Q: What does r²SCAN+rVV10 give for pre-perovskite PTO (space group I4/m)?
A: The cell volume is 576.8 Å³, the number of atoms in the cell is 40 and the volume per atom is 14.42 Å³.

Task: estimate the EAM (force field) result for Ni$_7$Pt$_5$Fe$_4$ (space group P-4m2).
Answer: cell volume 190.2 Å³ and number of atoms in the cell 16

Task: estimate the DFT-PBE result for W$_2$SrP$_2$ (space group I4/mmm).
Answer: cell volume 199.8 Å³ and number of atoms in the cell 10

Q: What does MACE-MPA-0 (machine-learned potential) give for CrMn$_2$B$_6$ (space group P6/mmm)?
A: The cell volume (9 atoms) is 65.90 Å³.

Task: estimate the DFT-HSE06 result for CuCoRuW (space group Pmmm).
Answer: cell volume 50.42 Å³, number of formula units Z 1 and volume per atom 12.60 Å³

Q: What does DFT-PBEsol give for paraelectric antimony sulfide iodide?
A: The cell volume (12 atoms) is 347.6 Å³ and the volume per atom is 28.97 Å³.

Q: What does DFT-PBEsol give for Sr2Ca2Sb2S (space group I4/mmm)?
A: The cell volume (Z = 2) is 445.7 Å³ and the volume per atom is 31.83 Å³.

Q: What does DFT-PBE give for AlInNSb (space group P3m1)?
A: The cell volume (Z = 1) is 88.84 Å³.

Task: estimate the DFT-r2SCAN result for Ru$_2$ZrSc$_3$ (space group P4/mmm).
Answer: cell volume (Z = 1) 113.4 Å³ and volume per atom 18.90 Å³

Q: What does DFT-PBE give for Pt2B2N (space group I4/mmm)?
A: The cell volume is 145.3 Å³ and the number of atoms in the cell is 10.

Q: What does PET-MAD-S 1.6 (machine-learned potential) give for Zn$_8$Ag$_2$Ir (space group Immm)?
A: The cell volume is 324.9 Å³, the number of atoms in the cell is 22 and the volume per atom is 14.77 Å³.

Task: estimate the vdW-DF-cx result for InNiCoSb (space group Pmma).
Answer: cell volume 136.9 Å³, number of atoms in the cell 8 and volume per atom 17.12 Å³

Task: estimate the vdW-DF3-opt2 result for CdCl2-type cobalt(II) chloride.
Answer: cell volume (hexagonal axes, Z = 3) 178.0 Å³ and volume per atom 19.78 Å³

Task: estimate the DFT-r2SCAN result for OsSb (space group P6$_3$/mmc).
Answer: cell volume (Z = 2) 79.16 Å³ and volume per atom 19.79 Å³

Task: estimate the MACE-MPA-0 (machine-learned potential) result for Ti$_8$C$_2$N (space group C2/m).
Answer: cell volume 301.3 Å³ and number of atoms in the cell 22

Q: What does r²SCAN+rVV10 give for CuFe2GeC2O4F12 (space group C2/c)?
A: The cell volume is 1126 Å³ and the number of atoms in the cell is 88.

Task: estimate the DFT-PBEsol result for CuPt-ordered GaAlAs2 (space group R3m).
Answer: cell volume (hexagonal axes) 273.1 Å³, number of atoms in the cell 12 and volume per atom 22.76 Å³

Task: estimate the SevenNet-0 (machine-learned potential) result for Co$_3$Ti$_2$Sc (space group P4/mmm).
Answer: cell volume (6 atoms) 83.30 Å³

Task: estimate the PBE+D3(BJ) result for KRbSn2I6 (space group P4/mmm).
Answer: cell volume 478.2 Å³ and number of formula units Z 1

Q: What does DFT-PBE give for EuIr2Si2 (space group I4/mmm)?
A: The cell volume is 172.6 Å³ and the number of atoms in the cell is 10.

Task: estimate the DFT-r2SCAN result for Rh$_3$Tc (space group R-3m).
Answer: cell volume (hexagonal axes, 24 atoms) 332.2 Å³ and volume per atom 13.84 Å³

Task: estimate the DFT (LDA) result for nickel monophosphide (space group Cmcm).
Answer: cell volume 91.76 Å³ and number of formula units Z 4

Q: What does DFT-r2SCAN give for Cu2MgSiSe2S2 (space group C2)?
A: The cell volume is 322.9 Å³ and the number of atoms in the cell is 16.

Task: estimate the BEEF-vdW result for SnTl$_2$CaSe$_4$ (space group I-42m).
Answer: cell volume 500.4 Å³ and number of formula units Z 2

Task: estimate the DFT-PBEsol result for FeZr$_5$HfAs$_2$ (space group Amm2).
Answer: cell volume 335.3 Å³, number of formula units Z 2 and volume per atom 18.63 Å³

Q: What does Stillinger-Weber (force field) give for ZnTe (space group R3m)?
A: The cell volume (hexagonal axes, 18 atoms) is 511.0 Å³.

Q: What does DFT-r2SCAN give for Cd$_2$AgIO$_6$ (space group R3)?
A: The cell volume (hexagonal axes, Z = 3) is 404.1 Å³.

Q: What does DFT-PBE give for CdMgSe$_2$ (space group R3m)?
A: The cell volume (hexagonal axes) is 339.7 Å³ and the number of formula units Z is 3.

Task: estimate the r²SCAN+D3(BJ) result for SbS$_2$H (space group R3m).
Answer: cell volume (hexagonal axes) 190.0 Å³, number of atoms in the cell 12 and volume per atom 15.84 Å³

Q: What does BLYP give for Ti$_2$ZrHfO$_8$ (space group P2)?
A: The cell volume is 161.4 Å³ and the number of formula units Z is 1.

Q: What does PET-OMat-S (machine-learned potential) give for ordered Cs$_{1.5}$Na$_{1.5}$P (space group R-3m)?
A: The cell volume (hexagonal axes) is 949.0 Å³, the number of atoms in the cell is 24 and the volume per atom is 39.54 Å³.

Task: estimate the r²SCAN+rVV10 result for tellurium dioxide (space group Pnma).
Answer: cell volume (Z = 4) 169.8 Å³